DFT results

HSE06 gives F replacing Se in tetragonal Ba2TeSe2 in I4/mmm (remark: further charges may be stable) a trap level E_t − E_v (+/−) of 0.88 eV and a trap depth E_c − E_t (+/−) of 1.09 eV.

DD-RSH-CAM predicts that the Ti self-interstitial in monoclinic La2Ti2O7 in P2_1 has a trap level E_t − E_v (4+/3+) of 3.92 eV, a trap depth E_c − E_t (4+/3+) of 1.82 eV, a trap level E_t − E_v (3+/2+) of 5.16 eV and a trap depth E_c − E_t (3+/2+) of 0.57 eV.